DFT results

We ran r²SCAN and r²SCAN+rVV10 on the calcium bismuth oxide Ca2Bi10O17 [P1] (remark: signs depend on the cell's orientation) and found that its lattice-mediated part of the Pockels coefficient r11 is 2.52 pm/V, its lattice-mediated part of the Pockels coefficient r32 is -1.98 pm/V, its lattice-mediated part of the Pockels coefficient r52 is -1.83 pm/V, its lattice-mediated part of the Pockels coefficient r62 is 1.13 pm/V, its lattice-mediated part of the Pockels coefficient r31 is 0.76 pm/V and its lattice-mediated part of the Pockels coefficient r63 is -0.80 pm/V.
When C6H5Ag2BrO5S [P2_1/c] is calculated with r²SCAN+rVV10, the hole effective mass along the c axis is 1.2 m_e and the effective mass of holes in the b direction is 3.5 m_e.
When Ba3(BO3)2 [R-3c] is calculated with r²SCAN, the mean atomic volume is 16.1 Å^3/atom.
We ran r²SCAN+U on Pu4Cl5F4 [I4/m] and found that its magnetization is 1.04 T and its spin polarization at EF is 100 %.